Calculated properties

Calculations on MgNb2O6 (C2/m) with MACE-MPA-0 (machine-learned potential) yield a wavenumber of the lowest-lying optical phonon at the Brillouin zone centre (negative if imaginary) of -97.91 cm⁻¹.
With r²SCAN, we obtain for In4Ga3AlP8 (P-4m2) a wavenumber of the lowest-lying optical phonon at the Brillouin zone centre (negative if imaginary) of 45.49 cm⁻¹, an orientation-averaged phonon thermal conductivity at 300 K of 38.86 W/m-K, a lattice thermal conductivity κ⊥ (normal to c) at 300 K of 44.82 W/m-K, a lattice contribution to the c-axis thermal conductivity at 300 K of 26.96 W/m-K and an average lattice thermal conductivity of the isotopically pure crystal at 300 K of 39.65 W/m-K.
Calculations on Mg4NiRh (Cmmm) (under biaxial strain of -3% in the (010) plane, other dimensions fixed) with GGA-PBEsol yield a wavenumber of the lowest-lying optical phonon at the Brillouin zone centre (negative if imaginary) of 139.8 cm⁻¹.
Calculations on LaCuO3 (Ama2) with GGA-PBEsol yield a wavenumber of the lowest-lying optical phonon at the Brillouin zone centre (negative if imaginary) of 108.8 cm⁻¹.
Calculations on RbRhS2 (R-3m) with GGA-PBEsol yield a wavenumber of the lowest-lying optical phonon at the Brillouin zone centre (negative if imaginary) of 84.04 cm⁻¹.
Calculations on ScCu4Cd (F-43m) with PET-OMAD-S (machine-learned potential) yield a wavenumber of the lowest-lying optical phonon at the Brillouin zone centre (negative if imaginary) of 104.9 cm⁻¹.
With GGA-PBEsol, we obtain for TiRhPtAl (I-4m2) a wavenumber of the lowest-lying optical phonon at the Brillouin zone centre (negative if imaginary) of 100.5 cm⁻¹.
Calculations on Ta3AlC2 (P6_3/mmc) (ε_[1-100] = +0.5%, uniaxial) with r²SCAN yield a wavenumber of the lowest-lying optical phonon at the Brillouin zone centre (negative if imaginary) of 50.05 cm⁻¹.
Calculations on MgPd5As (P4/mmm) with AM05 yield a wavenumber of the lowest-lying optical phonon at the Brillouin zone centre (negative if imaginary) of 91.63 cm⁻¹.
Calculations on ScRhNiCu (F-43m) with PET-OMat-S (machine-learned potential) yield a wavenumber of the lowest-lying optical phonon at the Brillouin zone centre (negative if imaginary) of 138.9 cm⁻¹.
Calculations on Sr4N2HBr (R-3m) with r²SCAN yield a wavenumber of the lowest-lying optical phonon at the Brillouin zone centre (negative if imaginary) of 43.15 cm⁻¹, an orientationally averaged electronic relative permittivity εr,∞ of 4.770, a mean long-wavelength refractive index of 2.184 and a signed birefringence (nε − nω) of -0.049.
Calculations on D03 Fe3Ga (Fm-3m) (4 GPa) with HISS (remark: doubtful: the result may have an error that comes from the set-up or the analysis) yield a wavenumber of the lowest-lying optical phonon at the Brillouin zone centre (negative if imaginary) of -329.5 cm⁻¹.
Calculations on Sc2AlN3 (C2/m) (+1.5% shear deformation between [010] and [100]) with GGA-PBEsol yield a wavenumber of the lowest-lying optical phonon at the Brillouin zone centre (negative if imaginary) of 152.0 cm⁻¹.
With PET-MAD-S 1.6 (machine-learned potential), we obtain for YScAuAg (P4mm) a wavenumber of the lowest-lying optical phonon at the Brillouin zone centre (negative if imaginary) of 70.78 cm⁻¹.
With BEEF-vdW, we obtain for CuAl2-type AgIn2 (2 GPa) a wavenumber of the lowest-lying optical phonon at the Brillouin zone centre (negative if imaginary) of 43.44 cm⁻¹.
With GGA-PBEsol, we obtain for orthorhombic ZnSiN2 (Pna21) (+1.8% shear strain between [001] and [100]) a wavenumber of the lowest-lying optical phonon at the Brillouin zone centre (negative if imaginary) of 141.1 cm⁻¹, an orientationally averaged electronic relative permittivity εr,∞ of 5.202 and a mean long-wavelength refractive index of 2.281. In experiments on ZnSiN2 (Pna21), the refractive index is 2.205 (film, at 676.4 nm, along c, TE max guided mode, assumed to be n_z).